Computed values

Task: estimate the r²SCAN+rVV10 result for monoclinic C3H3CsN2O3S (P21/c, no. 14).
Answer: bulk modulus 20 GPa

Task: estimate the MACE-MPA-0 (machine-learned potential) result for SrAu2SiSSe3 (P1).
Answer: bulk modulus 21 GPa